First-principles data

* TiSi3C4 [P-4m2], +2% biaxial strain in the (001) plane: PBEsol (remark: doubtful) hole conductivity effective mass (directional harmonic mean) 0.682 m_e
* tetragonal HgZn<sub>2</sub>SSe<sub>2</sub> [I-4m2, tetragonal]: PBE hole conductivity effective mass (directional harmonic mean) 0.126 m_e, shear modulus (VRH average) 22.51 GPa, aggregate Young's modulus Y (VRH) 59.48 GPa, stiffness matrix element C11 90.83 GPa, stiffness matrix element C12 27.71 GPa